According to DFT (r2SCAN), Sc8P3Te3Se (space group R-3m, #166) has a bandgap calculated with spin–orbit coupling (SOC) of 0.00 eV.
At the DFT (r2SCAN) level, Sr2Pt2Sn (space group C2/c) shows a N(EF) of 0.52 per eV per atom.
At the DFT (r2SCAN) level, Cr4GaC2As (space group P6_3/mmc, #194) shows a magnetization M of 0.01 μB per atom.
At the DFT (r2SCAN) level, the scandium zinc germanide ScZn11Ge (space group C2/m, #12) shows an unscreened intraband plasma energy of 5.33 eV, a smallest principal Drude plasma energy ħω_p of 4.68 eV, an energy of the lowest-lying plasmon of 12.98 eV, a plasmonic quality factor −ε1/ε2 at 633 nm of 0.24, a percentage of solar radiation absorbed by an opaque slab of 29 % and a luminous transmittance of a 10 nm thick film of 10 %.
At the hybrid DFT (HSE06) level, ordered In0.25Ga0.75As0.5Sb0.5 (space group R3m, #160) (+1.5% biaxial strain in the (11-20) plane) shows a ΔE vs. the undeformed cell of 5.066 meV atom⁻¹ and a ⟨σ∥⟩ (tension positive) of 1.934 GPa.
At the r2SCAN+rVV10 level, the interface between Ru(0001) and BaO-terminated cubic perovskite-type BaSnO3(001) shows an interfacial separation of 2.53 Å.
According to r2SCAN+U, the aluminum chromium molybdenum oxide AlCrMoO6 (space group P4_2nm, #102) has a ΔE_hull of 33 meV atom⁻¹ and a mass per unit volume of 5.02 g/cm3.
According to DFT (r2SCAN), the thallium scandium chromium oxide TlScCr2O8 (space group P-3m1, #164) has a ΔE_hull of 0.0 meV atom⁻¹, a cohesive energy (E_coh) of 5.17 eV atom⁻¹, a mass per unit volume of 3.99 g/cm3 and a DFT+SOC formation energy of -2.167 eV atom⁻¹.
According to DFT (r2SCAN), CuCrHfSe4 (space group Imma) has a C11 of 133 GPa, a C12 of 44.7 GPa, a C13 of 55.7 GPa, a C22 of 124 GPa, a C23 of 61.7 GPa and a C33 of 108 GPa.
According to r2SCAN+rVV10, molybdenum sulfide selenide (space group P-6m2, #187) has a rate of change of the top mode's frequency with pressure of 2.7 cm-1/GPa, a mode Grüneisen parameter γ(ω_max) of 0.23, a lowest mode Grüneisen parameter γi, excluding modes below 50 cm-1 of 0.19 and a bulk modulus of elasticity of 40 GPa.
According to DFT (r2SCAN), YbAu (space group Pnma) has an absorption cross section per particle volume (C_abs/V) for a small sphere immersed in water, 400 to 700 nm of 30 μm²/μm³ and an absorption cross section per particle volume (C_abs/V) for a small sphere immersed in water, 700 to 1350 nm of 4.6 μm²/μm³.
At the DFT (r2SCAN) level, Ca2HoSbO6 (space group R3, #146) shows an electron band mass of 0.48 m_e.